First-principles data

We ran AM05 on Na2LiRhH6 [P-3m1] (-0.8% biaxial strain in the (0001) plane) (remark: without LO-TO splitting) and found that its highest phonon wavenumber at q = 0 (without LO–TO splitting) is 1901 cm-1.
When Ba2ErNbO6 [Fm-3m, no. 225] is calculated with r²SCAN (remark: has imaginary modes; without LO-TO splitting), the highest phonon wavenumber at q = 0 (without LO–TO splitting) is 812 cm-1.
When ZrSe5 [Cmcm, no. 63] (ε_[001] = -0.8%, uniaxial) is calculated with optPBE-vdW (remark: without LO-TO splitting), the highest phonon wavenumber at q = 0 (without LO–TO splitting) is 289 cm-1.
When Al2WO6 [P-31m] (-2.4% biaxial strain in the (0001) plane) is calculated with GGA-PBEsol (remark: without LO-TO splitting), the highest phonon wavenumber at q = 0 (without LO–TO splitting) is 890 cm-1.
When CdI2-type VTe2 is calculated with LDA (remark: doubtful; without LO-TO splitting), the highest phonon wavenumber at q = 0 (without LO–TO splitting) is 292 cm-1.
We ran Stillinger-Weber (force field) on Cd6S2Te3Se [P1, no. 1] (remark: without LO-TO splitting) and found that its highest phonon wavenumber at q = 0 (without LO–TO splitting) is 349 cm-1.
When Sb2GaN2As [P3m1] is calculated with r²SCAN (remark: without LO-TO splitting), the highest phonon wavenumber at q = 0 (without LO–TO splitting) is 529 cm-1.
When LaCuSnS3 [P21/m, no. 11] (ε_biax = +1% in the (001) plane) is calculated with r²SCAN (remark: doubtful: it relaxed to a cell whose proportions differ from the given one's by over 8%; without LO-TO splitting), the highest phonon wavenumber at q = 0 (without LO–TO splitting) is 303 cm-1.
We ran GGA-PBEsol on Sc3In3Ga2N8 [P2/m, no. 10] (remark: without LO-TO splitting) and found that its highest phonon wavenumber at q = 0 (without LO–TO splitting) is 627 cm-1.
We ran GGA-PBEsol on Ba2OsBiO6 [R-3, no. 148] (ε_[1-100] = -0.75%, uniaxial) (remark: not the ground state; doubtful: the cells may differ in a second way, such as a distortion that only some of them made, so their differences needn't come from the stated change; without LO-TO splitting) and found that its highest phonon wavenumber at q = 0 (without LO–TO splitting) is 716 cm-1.
We ran r2SCAN+D3(BJ) on Ti3S5Se [P3m1] (remark: without LO-TO splitting) and found that its highest phonon wavenumber at q = 0 (without LO–TO splitting) is 396 cm-1.
When ZrTi2Ga4 [I4/mmm, no. 139] is calculated with r²SCAN (remark: without LO-TO splitting), the highest phonon wavenumber at q = 0 (without LO–TO splitting) is 329 cm-1.
We ran r²SCAN on CaHfGe2O7 [C2, no. 5] (remark: without LO-TO splitting) and found that its highest phonon wavenumber at q = 0 (without LO–TO splitting) is 893 cm-1.
We ran r²SCAN on SrBi2IrO6 [P21/c, no. 14] (remark: has imaginary modes; without LO-TO splitting) and found that its highest phonon wavenumber at q = 0 (without LO–TO splitting) is 614 cm-1.
We ran r²SCAN on Yb4Mg4Fe3H22 [P-43m, no. 215] (remark: has imaginary modes; without LO-TO splitting) and found that its highest phonon wavenumber at q = 0 (without LO–TO splitting) is 1888 cm-1.
We ran bond-order (force field) on CdZnTe2 [R3m] (remark: without LO-TO splitting) and found that its highest phonon wavenumber at q = 0 (without LO–TO splitting) is 226 cm-1.